DFT results

With MS1, we obtain for LiLuPtGe (F-43m) a conventional cell volume of 258.7 Å³ and a number of formula units Z of 4. Calculations on IrAlO4 (I41md) with rMS-RPBEl yield a cell volume of 239.5 Å³ and a number of atoms in the cell of 24. Calculations on Zr$_{31}$AgGa$_{16}$ (Fmm2) with r²SCAN yield a conventional cell volume (192 atoms) of 3892 Å³ and a volume per atom of 20.27 Å³. With PBEsol, we obtain for Nb3VO8 (Cmmm) a volume of the conventional unit cell of 270.2 Å³ and a number of formula units Z of 2. With PBEsol, we obtain for PdAu$_2$In$_4$ (P$\bar{1}$) a unit cell volume (7 atoms) of 148.7 Å³. With PBEsol, we obtain for NaO (P42/mmc) a unit cell volume (4 atoms) of 65.17 Å³. Calculations on MgCd$_2$ZnTe$_4$ (I$\bar{4}$) with r2SCAN+rVV10 yield a unit cell volume of 520.6 Å³ and a number of atoms in the cell of 16. With r²SCAN, we obtain for CaRhSb$_2$ (P4/nmm) a unit-cell volume of 193.6 Å³ and a number of formula units Z of 2. With r²SCAN, we obtain for Cu$_3$GeSe$_4$ (I$\bar{4}$2m) a unit-cell volume of 337.1 Å³ and a number of atoms in the cell of 16. Calculations on beta-PdH with BEEF-vdW yield a unit cell volume of 72.08 Å³, a number of atoms in the cell of 8 and a volume per atom of 9.010 Å³. Calculations on Sb$_6$STe$_8$ (Cm) with HSE06+D3 yield a cell volume V (Z = 2) of 944.3 Å³ and a volume per atom of 31.48 Å³. With MACE-MPA-0 (machine-learned potential), we obtain for GaAl2InO6 (Pm) a unit-cell volume of 105.0 Å³, a number of atoms in the cell of 10 and a volume per atom of 10.50 Å³. Calculations on SiBPO$_6$ (P2$_1$2$_1$2$_1$) with r²SCAN yield a cell volume V of 419.0 Å³ and a number of formula units Z of 4. With r²SCAN, we obtain for Gd2CoOsB4 (P21/m) a unit cell volume of 196.2 Å³ and a number of atoms in the cell of 16. With r²SCAN, we obtain for Hf$_3$NiSi$_3$ (C2/m) a unit-cell volume of 444.6 Å³ and a number of formula units Z of 4. Calculations on AlC4O2F2 (P-1) with PBEsol yield a unit cell volume of 246.4 Å³ and a number of atoms in the cell of 18.